compound; symmetry; method; remark; formation enthalpy [eV per atom]
HfPd6Au2 intermetallic; C2/m; r²SCAN; -; -0.44
strontium copper tantalum oxide Sr2CuTaO6; C2/m; r²SCAN; -; -2.60
Cr2GeTe3; P2_1/m; r2SCAN+rVV10; -; -0.35
Sr3Sc2O5Cl2; I4/mmm; r²SCAN; -; -3.37
C11H8Cl2N2OS; P-1; r2SCAN+rVV10; -; -0.12
DyNb2Al4 intermetallic; I4/mmm; r²SCAN; -; -0.44
C2H10N2S5; P2_12_12; DFT-LDA; doubtful: it includes the strain energy of another functional's geometry; -0.30
Zr5Ga6 intermetallic; Cmmm; GGA-PBEsol; -; -0.63
lanthanum manganese germanide LaMn2Ge2; I4/mmm; r²SCAN; -; -0.65
ordered Al2Se0.5S2.5; Cm; DFT-LDA; doubtful: it includes the strain energy of another functional's geometry; -1.13
C15b Ni4MgNd; -; r²SCAN; -; -0.27
sodium zinc neptunium nitride Na4ZnNp3N8; R-3m; r²SCAN; -; -0.82
Sr2IrAu3Ge4; P-4m2; r²SCAN; -; -0.49
VWSi2C4; P3m1; MACE-MPA-0 (machine-learned potential); -; 0.00
calcium palladium silicide Ca2PdSi; Amm2; HSE; doubtful: it includes the strain energy of another functional's geometry; -0.66
YbAg2Si2; I4/mmm; r²SCAN; -; -0.35